Compound & Symmetry & System & Functional & Remark & Result \\
\hline
BiZn$_2$O$_2$(PO$_4$) & Pnma & at 300 kelvin & r2SCAN & - & median mean free path of heat-carrying phonons 22 nm; median group velocity of heat-carrying phonons 2.4 km s⁻¹; median phonon scattering time for heat-carrying modes 9.5 ps \\
Ba$_2$ZrTiO$_6$ & Fm-3m & titanium vacancy, in the growth limit that most favours this defect & r2SCAN with HSE06 band edges & further charges may be stable & defect formation energy with E$_F$ halfway between the VBM and CBM 3.85 eV \\
Sr(111) on top of fluorite-type SrF$_2$(110) & - & - & r2SCAN+rVV10 with HSE06 band edges & - & E$_c$ − E$_F$ at the interface 1.15 eV \\
ZnAl$_2$Se$_2$S$_2$ & C2 & - & r2SCAN & - & ε$_{inf}$ 5.18; ionic dielectric constant ε$_{ion}$ 2.73; index of refraction (n) 2.28; birefringence 0.027; optical reflectivity at photon energies below E$_g$ 0.152; electronic polarizability volume 21.9 Å³ per formula unit \\
Ca$_2$GeO$_4$ & P2$_1$/c & - & r2SCAN & - & average distance from the Ca site to the atoms in its nearest-neighbour shell 2.485 Å \\
ZnGa2SiAs4 & I-42m & Al on Si's site & r2SCAN with HSE06 band edges & - & (0/-) CTL above the VBM 0.02 eV; (0/-) CTL below the CBM 1.66 eV \\
Cs$_2$Nd$_2$PaSe$_6$ & C2/m & - & HSE06 & 4f levels left out & calculated band gap 2.02 eV \\
La$_5$In$_2$Te$_2$ & Cmce & - & r2SCAN+rVV10 & - & single-crystal elastic constant C44 26.1 GPa; single-crystal elastic constant C55 24.0 GPa; single-crystal elastic constant C66 9.6 GPa \\